Computed values

r²SCAN+rVV10 run on CrP2Se6 (space group R3, No. 146) finished: unit-cell volume (hexagonal axes, 27 atoms) = 655.0 Å³, volume per atom = 24.26 Å³